Computed values

rhombohedral HgIn4Sb4S [R3m]
functional: r2SCAN
density: 5.826 g/cm³
mean distance to the nearest neighbour: 2.738 Å
lattice constant a: 4.589 Å
lattice constant c: 55.27 Å
mean distance from the Hg site to its 4 nearest neighbours: 2.773 Å

VSiAs [P4/nmm]
functional: r2SCAN
formation energy: -0.5 eV/atom

tetragonal Mg8Zn [I4/mmm]
functional: r2SCAN
colour CIELAB (L*): 97
colour CIELAB (a*): 0.00
colour CIELAB (b*): 0.00
colour CIELAB (C*): 0.00

RbCdCrF6 [Imma]
functional: r2SCAN+U
mean electron effective mass: 1.20 m_e

orthorhombic NbAlB4 [Immm]
functional: r2SCAN
wavelength (dip in reflectance): 400 nm
reflectance (dip in reflectance): 40 %

tetragonal Mg2FeIr5B2 [P4/mbm]
functional: r2SCAN
log moment slope with log volume: 0.61
hydrostatic bulk modulus: 237 GPa

Sr2MgPt2 [Immm]
functional: r2SCAN
plasma frequency: 4.63 eV
rms Fermi velocity: 6.86 ×10⁵ m/s
resistivity times mean free path: 16.8 ×10⁻¹⁶ Ω m²
lowest plasma frequency: 3.62 eV
highest plasma frequency: 5.24 eV
resistivity times mean free path along best axis: 14.2 ×10⁻¹⁶ Ω m²

tetragonal Sr3Sc2O6 [I4/mmm], magnesium incorporated on the scandium sublattice
functional: r2SCAN with HSE06 band edges
emission width at 300 K (electron capture at charge 0): 0.63 eV

tetragonal Ti2Ni12AlGa [I4/mmm]
functional: r2SCAN+rVV10
formation energy: -0.4 eV/atom

orthorhombic RbSb [P212121], tin incorporated on the antimony sublattice (7-fold site), 1/16 substitution
functional: HSE06
calculated widest gap near the Fermi level: 0.595 eV
calculated gap between filled and empty levels: 0.595 eV
net spin moment of the cell: 1 μB
largest spin moment on one atom: 0.263 μB
lab value: undoped RbSb (P212121): band gap = 0.88 eV

Rb6ZnCoO5 [Cm]
functional: r2SCAN+U
electrons per atom (filled shells, O 2p): 5.3
band centre from the valence band top (filled shells, O 2p): -1.84 eV

orthorhombic CoZnGa [Pmmm]
functional: r2SCAN
density: 7.31 g/cm³

La2YScO6 [P-6m2]
functional: SOGGA
calculated smallest direct gap: 1.567 eV

monoclinic scandium(III) selenide (Sc2Se3) [C2/m], aluminum incorporated on the scandium sublattice, 2a site at x = 0, y = 0, z = 0, growth conditions giving the lowest defect formation energy
functional: r2SCAN with HSE06 band edges
formation energy with Fermi level in mid gap: 0.52 eV

Sr2CaMoO6 [P21/c]
functional: DD-r2SCANH with spin-orbit coupling
excess of the least direct gap over the band gap by DD-r2SCANH: 0.04 eV

tetragonal LaPdMnGe2 [I-4m2]
functional: r2SCAN
lowest optical phonon at the zone centre (negative if imaginary): 72.92 cm⁻¹

TmTl(111) on La2Si2O7(001)
functional: r2SCAN+rVV10
shortest distance across: 2.23 Å
interface dipole: 1.36 eV

monoclinic Er(OH)2Cl [P21/m]
functional: r2SCAN+rVV10
isochoric specific heat at 298 K: 0.417 J/(g K)

tetragonal Ag2AuGa [P4/mmm]
functional: r2SCAN
permittivity at 633 nm (ε1): -19
permittivity at 633 nm (ε2): 10

trigonal PbCdUO6 [P312]
functional: r2SCAN
volume: 14 Å³/atom

tetragonal Ba2Ca2P2S [I4/mmm]
functional: r2SCAN+rVV10
nearest neighbours (Ca–S): 2.53 Å
nearest neighbours (Ba–S): 3.06 Å
nearest neighbours (Ba–P): 3.25 Å

Mg2Sn(110) with a ScS(100) overlayer
functional: r2SCAN+rVV10 with HSE06 band edges
remark: this method failed a lab check: a barrier's change between two metals on one substrate
electron barrier: 0.152 eV
hole barrier: -0.111 eV

β-Y2NCl3, absolute temperature 300 K
functional: r2SCAN
frequency below which heat is carried in 100 nm grains (50%): 68 cm-1
frequency below which heat is carried in 100 nm grains (90%): 184 cm-1

tetragonal iron chromite
functional: r2SCAN+U
net magnetic moment: 0.3 μB/atom
lab value: FeCr2O4 (spinel, Fd-3m): saturation moment per atom = 0.11 μB

GaAs/In0.25Al0.75As0.25P0.75 on GaAs(001)
functional: HSE06 with spin–orbit coupling
hole barrier from the first layer into the second: 0.696 eV
calculated first layer's gap: 1.30 eV
calculated second layer's gap: 2.00 eV

triclinic Cu2ZnSnSe3S [P1]
functional: r2SCAN
electron mass (at 19° from c): 0.068 m_e
electron mass (at 12° from a): 0.072 m_e
electron mass (at 12° from the normal to the ac plane): 0.078 m_e

orthorhombic Pt2Cu3Zn [Cmmm]
functional: r2SCAN
mean interband ε2 from 800 to 2500 nm: 31

monoclinic BeZnCd4Se6 [Cm]
functional: r2SCAN
mean electron effective mass: 0.13 m_e

rhombohedral indium monosulfide (InS) [R3m], interstitial hydrogen atom, optimal growth conditions for forming the defect
functional: r2SCAN+rVV10 with HSE06 band edges
formation energy with Fermi level in mid gap: 1.44 eV

tetragonal Co8Ni [I4/mmm]
functional: r2SCAN
elastic constant (C11): 377 GPa
elastic constant (C12): 61.3 GPa
elastic constant (C13): 170 GPa
elastic constant (C33): 285 GPa
elastic constant (C44): 156 GPa
elastic constant (C66): 56.0 GPa

2H-tungsten diselenide, tungsten-on-selenium antisite, optimal growth conditions for forming the defect
functional: r2SCAN+rVV10 with HSE06 band edges
remark: further charges may be stable
formation energy with Fermi level in mid gap: 5.21 eV

monoclinic Zn2Ge2As3P [C2], absolute temperature 600 K
functional: r2SCAN
lattice thermal conductivity within one 100 nm grain (a): 4.3 W/(m K)
lattice thermal conductivity within one 100 nm grain (b): 4.7 W/(m K)
lattice thermal conductivity within one 100 nm grain (c): 4.5 W/(m K)